DFT results

Task: estimate the HSE06 hybrid DFT result for Ca5Bi2As2 in Cmce.
Answer: calculated band gap with SOC 0.00 eV